Compound	Symmetry	Functional	Result
Ag2CoSn	Fm-3m	LDA	unit-cell volume 252.0 Å³; number of atoms in the cell 16; volume per atom 15.75 Å³
AuBaTeF	No. 129	r²SCAN+rVV10	unit-cell volume (8 atoms) 190.7 Å³
In5RhTh	No. 123	r²SCAN+rVV10	unit-cell volume (7 atoms) 164.8 Å³
VTi2ZrN4	No. 160	PET-OMAD-S (machine-learned potential)	unit-cell volume (hexagonal axes, Z = 3) 232.1 Å³; volume per atom 9.670 Å³